DFT results

Q: What does DFT-r2SCAN give for La4CoIn3 (space group P4/mmm)?
A: The colour parameter L* is 82, the a* is -2, the CIE b* is 3 and the C* value in CIELAB color space is 4.

Q: What does DFT-r2SCAN give for Hf2CuGe4 (space group Cmcm)?
A: The colour parameter L* is 80, the a* is 0.00, the CIE b* is 6 and the C* value in CIELAB color space is 6.